Calculated properties

r2SCAN meta-GGA predicts that a Pt$_{8}$Zr(411) slab (I4/mmm) has a WF of 5.16 eV. r2SCAN meta-GGA gives a B20 CoGe(201) slab (P2$_{1}$3) (no spin) a WF of 4.71 eV. r2SCAN meta-GGA predicts that a FeCr$_{2}$P$_{3}$(112) slab (P2$_{1}$/c) has a WF of 5.10 eV. r2SCAN meta-GGA gives a Tl$_{2}$Ba(10$\bar{1}$0) slab (P6$_{3}$/mmc) (top layer Tl, then Tl) a WF of 3.87 eV. r2SCAN meta-GGA gives a Rh$_{2}$MnSc(212) slab (P4/mmm) a WF of 3.79 eV. r2SCAN meta-GGA gives the (112) surface of Fe3Ir4 (C2/m) a WF of 5.12 eV. r2SCAN meta-GGA gives the (001) surface of DyOs2Si2 (I4/mmm) (ending in Si over 2 Os) a WF of 4.96 eV. r2SCAN meta-GGA gives a DySe(111) slab (Fm$\bar{3}$m) (top layer Se, then Dy) a WF of 4.94 eV. r2SCAN meta-GGA gives a ZnCo$_{2}$Si(001) slab (P4/mmm) a WF of 4.06 eV. r2SCAN meta-GGA predicts that a Sc$_{7}$Si$_{2}$Te$_{2}$(001) slab (Imm2) (top layer 2 Sc, then Sc) has a WF of 2.83 eV. r2SCAN meta-GGA predicts that a PdVTi$_{2}$(100) slab (P4/mmm) (top layer VPd, then 2 Ti) has a WF of 3.80 eV. HSE06 hybrid DFT gives the (001) surface of La3Au2Si4 (C2/m) (8.3 Å film) a WF of 3.91 eV. HSEsol predicts that a NbTa$_{2}$TiC$_{4}$(110) slab (P4mm) (6.6 Å film) (remark: doubtful) has a WF of 3.47 eV. r2SCAN meta-GGA gives a GaFeCo$_{2}$(111) slab (Fm$\bar{3}$m) (top layer half a plane of Ga, then Co) a WF of 4.69 eV. r2SCAN meta-GGA predicts that an Au$_{3}$Mg$_{2}$Ba(130) slab (Cmcm) has a WF of 3.22 eV. r2SCAN meta-GGA gives the (110) surface of BaPtSi (P213) (ending in Ba over BaPtSi) a WF of 2.09 eV. r2SCAN meta-GGA gives a ZrYB$_{4}$(10$\bar{1}$3) slab (P6/mmm) a WF of 3.06 eV. r2SCAN+rVV10 predicts that the (100) surface of Cu5Sn2Te7 (C2) (ending in Te over Cu) has a WF of 5.13 eV. r2SCAN meta-GGA predicts that a (110)-oriented slab of Ni$_{2}$PdFe$_{2}$Mn (about 7 Å thick) has a WF of 4.46 eV. r2SCAN meta-GGA predicts that a GaZrHf$_{2}$C(011) slab (Cmcm) has a WF of 3.70 eV. r2SCAN+SOC gives a Ga$_{2}$PdRu(110) slab (P4/mmm) (6.5 Å film) a WF of 4.78 eV. r2SCAN meta-GGA predicts that the (10-10) surface of LaNiZn (P-62m) (ending in Ni over La) has a WF of 3.20 eV. WC gives a Pt$_{2}$FeTi(100) slab (I4/mmm) (7.7 Å film) (remark: doubtful) a WF of 4.29 eV. r2SCAN meta-GGA predicts that a Pd$_{2}$MgLa$_{2}$(100) slab (P4/mbm) (top layer half a plane of Mg, then Pd) has a WF of 3.22 eV.